| Formula | Symmetry | Case | Functional | Remark | Result | expt. |
|---|---|---|---|---|---|---|
| cubic perovskite CsCdF₃ | - | +1% biaxial strain in the (001) plane | DFT (r2SCAN) | - | ρ_calc 5.483 g/cm³; avg. NN distance rNN 2.433 angstrom; distance from fluorine to the closest atom in its first coordination shell 2.228 angstrom; longest center-to-vertex distance in the F coordination polyhedron 2.266 angstrom; out-of-plane strain ε⊥ for the (001) orientation -0.688 % | unstrained CsCdF3 (perovskite (cubic), Pm-3m): density = 5.639 g/cm³ (298 K, X-ray) |
| K5Na3Pt4As8 | Pmm2 | - | r2SCAN+rVV10 | - | ρ_calc 5.42 g/cm³; energy relative to competing phases 39 meV per atom; E_coh per atom 3.41 eV/atom | - |
| PtTe | P6₃/mmc, No. 194 | - | DFT (PBEsol) | doubtful | density of electronic states g(E) within roughly 0.2 eV on either side of the Fermi level 0.584 states/eV per atom; average band velocity magnitude at EF 5.997 10⁵ m/s | - |
| orthorhombic SrPbO3 | Pnma | - | DFT (r2SCAN) | - | ε∞ (r2SCAN) 5.72 | - |
| MgGeN₂ | R3m, No. 160 | +2.4% biaxial strain in the (0001) plane | DFT (PBEsol) | - | out-of-plane strain ε⊥ for the (0001) orientation -0.933 % | - |
| CsTiTaO₅ | C2/m, No. 12 | - | DFT (r2SCAN) | - | V/N 15.7 A^3/atom | - |
| Rb₂CaSnPo₄ | P2/m, No. 10 | - | r2SCAN+rVV10 | - | total magnetic moment per atom 0.00 Bohr magnetons per atom | - |
| CsWCl₅ | P4/m, No. 83 | - | r2SCAN+U | - | ρ_calc 3.54 g/cm³; energy relative to competing phases 86 meV per atom | - |
| ordered Cs₀.₇₅Rb₀.₂₅I | Pm3̄m, No. 221 | - | DFT (PBEsol) | - | bulk modulus B0 10 GPa | - |
| NaSbF6 | R-3 | - | DFT (PBE) | - | ρ_calc 2.94 g/cm³; energy relative to competing phases -191 meV per atom; E_coh per atom 3.84 eV/atom | - |
| ordered CsSr₀.₅Ca₀.₅Bi | Pmc2₁, No. 26 | - | r2SCAN with spin-orbit coupling | - | r2SCAN spin splitting at the valence band maximum 97 meV; αR (VBM, r2SCAN) 1.05 eV Å; r²SCAN VB-edge uniaxial spin fraction 100 %; r2SCAN overall share of valence-band-edge spins along a single axis 100 %; CBM spin splitting (r2SCAN) 0.000 meV | - |
| Li₂CaC | P6/mmm, No. 191 | - | DFT (r2SCAN) | - | ρ_calc 1.61 g/cm³; E_coh per atom 2.90 eV/atom; total DOS at the Fermi energy 0.413 per eV per atom | - |
| Cs₂Pt₃Se₄ | Fmmm, No. 69 | - | r2SCAN+rVV10 | - | V/N 28.5 A^3/atom | - |
| MgLaAuAl | F4̄3m, No. 216 | - | optB88-vdW | doubtful: it includes the strain energy of another functional's geometry | formation energy -0.54 eV/atom | - |
| CsAu₂Bi₂ | I4/mmm, No. 139 | - | DFT (PBE) | - | total magnetic moment per atom 0.00 Bohr magnetons per atom | - |
| V₂NiB₂H | P4/mbm, No. 127 | - | DFT (r2SCAN) | - | bulk modulus B0 274 GPa | - |
| wurtzite ZnSe | P63mc | - | DFT-LDA | - | total energy per atom referenced to the zinc-blende (B3) structure 4.71 meV per atom | - |
| HoAu₄ | I4/m, No. 87 | - | DFT (r2SCAN) | 4f moments left out | total magnetic moment per atom 0.00 Bohr magnetons per atom | - |
| (001) ordered Cs₀.₅Li₀.₅Ir₂Si₂ surface | P4mm, No. 99 | - | DFT (PBE) | - | γ_surf 0.23 J/m² | - |
| (111) Ag₃Zn surface | Pm3̄m, No. 221 | 6.9 Å film | DFT (PBE) | - | work function 4.23 eV | - |
| Ta₂Te | P4/mmm, No. 123 | - | r2SCAN+D4 | - | total magnetic moment per atom 0.00 Bohr magnetons per atom | - |
| Ra2SnO4 | I4/mmm | - | DFT (r2SCAN) | - | ρ_calc 8.63 g/cm³; energy relative to competing phases -39 meV per atom; E_coh per atom 5.00 eV/atom | - |
| Cd₂ZnSeTe₂ | P3m1, No. 156 | - | Stillinger-Weber (force field) | - | Hill-averaged shear modulus GH 21.34 GPa; E_VRH 55.86 GPa; stiffness matrix element C11 82.15 GPa; stiffness matrix element C12 35.41 GPa; stiffness matrix element C13 31.09 GPa; stiffness matrix element C33 79.56 GPa | - |
| NaCl-type LaSb | - | - | PBE+D3(BJ) | - | density of electronic states g(E) within roughly 0.2 eV on either side of the Fermi level 0.143 states/eV per atom | - |